{"compound": "Y3CrS6", "space_group": "Pnnm", "method": "r2SCAN", "Y 4d orbital occupancy per atom": 1.8, "Cr 3d orbital occupancy per atom": 4.7, "DOS-weighted average of E − E_VBM over occupied Cr 3d states [eV]": -2.14, "S 3p orbital occupancy per atom": 4.7, "DOS-weighted average of E − E_VBM over occupied S 3p states [eV]": -2.68}
{"compound": "Mg2HfZr3In6", "space_group": "I4mm", "system": "at 3 GPa", "method": "r2SCAN+SOC", "DOS near EF (about ±0.4 eV) [states/eV per atom]": 0.476}